monoclinic B2S3 (space group P21/c, monoclinic) by r2SCAN and r2SCAN+rVV10 => maximum polar-mode LO frequency ωLO 1045 cm-1
Nb10Si6C (space group P-31m) by r2SCAN meta-GGA => λep 0.47, relative contribution of the three lowest phonon branches to λ 9 %, superconducting transition temperature 1.3 K, anisotropic Tc 1.4 K, Tc^McMillan 1.5 K, Allen–Dynes Tc 1.5 K
monoclinic SrPmAgTe3 (space group P21/m, monoclinic) by HSE06 hybrid DFT (remark: 4f levels left out) => calculated min. direct gap 1.22 eV, calculated energy gap including spin-orbit interaction 0.99 eV, calculated lowest direct bandgap including spin-orbit interaction 1.07 eV
hexagonal SrAu3Ga (space group P63/mmc, hexagonal) by r2SCAN meta-GGA => 400–700 nm absorption cross section per volume of a sphere in water in the small-particle limit 20 μm²/μm³, 700–1350 nm absorption cross section per volume of a sphere in water in the small-particle limit 4.2 μm²/μm³